We ran DFT (r2SCAN) on Pd<sub>4</sub>Sc<sub>5</sub>Sn (P4/mmm) and found that its real dielectric function ε<sub>1</sub>(633 nm) is -4.0 and its ε″(633 nm) is 10.
When Au<sub>2</sub>PtSc<sub>3</sub> (P4/mmm) is calculated with DFT (r2SCAN), the real dielectric function ε<sub>1</sub>(633 nm) is -4.2 and the ε″(633 nm) is 5.1.
When MnMo<sub>3</sub>Ta<sub>4</sub> (P4/mmm) is calculated with DFT (r2SCAN), the real dielectric function ε<sub>1</sub>(633 nm) is 0.13 and the ε″(633 nm) is 20.
When Al<sub>2</sub>MgPt<sub>2</sub>Sr (P-3m1) is calculated with DFT (r2SCAN), the real dielectric function ε<sub>1</sub>(633 nm) is -4.2 and the ε″(633 nm) is 15.
When Ga<sub>2</sub>Mg<sub>3</sub>Sr (C2/m) is calculated with DFT (r2SCAN), the real dielectric function ε<sub>1</sub>(633 nm) is -3.7 and the ε″(633 nm) is 23.
We ran DFT (r2SCAN) on La2Cu2Zn (Cmmm) and found that its real dielectric function ε<sub>1</sub>(633 nm) is -11 and its ε″(633 nm) is 15.
When As<sub>3</sub>La<sub>8</sub>SSe<sub>4</sub> (R-3m) is calculated with r²SCAN+rVV10, the real dielectric function ε<sub>1</sub>(633 nm) is 3.2 and the ε″(633 nm) is 1.4.
We ran DFT (r2SCAN) on Au<sub>6</sub>Ca<sub>2</sub>Zn<sub>9</sub> (P6/mmm) and found that its real dielectric function ε<sub>1</sub>(633 nm) is -15 and its ε″(633 nm) is 11.